## Tl3BSe3 (space group P21/m)
r²SCAN+rVV10 results
cell volume V (14 atoms): 379.8 Å³

## WC-type tantalum carbide (space group P-6m2)
PET-MAD-S 1.6 (machine-learned potential) results
unit-cell volume (Z = 1): 23.11 Å³
volume per atom: 11.55 Å³

## HfNbN2 (space group P4/mmm)
DFT-PBEsol results
conventional cell volume: 43.73 Å³
number of formula units Z: 1

## La2TiFeO6 (space group P4/mmm)
DFT-PBEsol results
unit cell volume (Z = 1): 114.3 Å³
volume per atom: 11.43 Å³

## SrCaPb (space group Pnma)
DFT (r2SCAN) results
unit cell volume (12 atoms): 427.9 Å³
volume per atom: 35.66 Å³

## B1 strontium telluride
DFT-PBE results
conventional cell volume (8 atoms): 304.2 Å³

## HfZr2Ni4Bi2Sb2 (space group I-42m)
DFT (r2SCAN) results
cell volume V: 455.0 Å³
number of formula units Z: 2
volume per atom: 20.68 Å³

## TaNb3B4 (space group Pm-3m)
hybrid DFT (HSE06) results
cell volume: 96.35 Å³
number of formula units Z: 1
volume per atom: 12.04 Å³

## Ti8Al4CN3 (space group P-3m1)
DFT (r2SCAN) results
unit cell volume (16 atoms): 212.2 Å³
volume per atom: 13.26 Å³

## C9H10HoNO9 (space group P-1)
r²SCAN+rVV10 results
conventional cell volume (Z = 2): 583.2 Å³

## MoPt2Ge3 (space group Pmc21)
DFT (r2SCAN) results
cell volume (12 atoms): 191.2 Å³

## chloroaniline (C6H6ClN) (space group P21/m)
PET-OMat-S+D3(BJ) (machine-learned potential) results
unit-cell volume: 311.1 Å³
number of formula units Z: 2

## Sn2Zn3Te5 (space group I-4m2)
DFT (r2SCAN) results
unit cell volume (Z = 2): 690.6 Å³
volume per atom: 34.53 Å³

## Mg2Ga2Sn3 (space group P-1)
hybrid DFT (HSE06) results
unit-cell volume: 168.0 Å³
number of atoms in the cell: 7

## YFeB4 (space group Pbam)
DFT (r2SCAN) results
unit cell volume (24 atoms): 229.9 Å³

## Al4SbP3 (space group P21)
DFT (r2SCAN) results
unit cell volume: 331.8 Å³
number of atoms in the cell: 16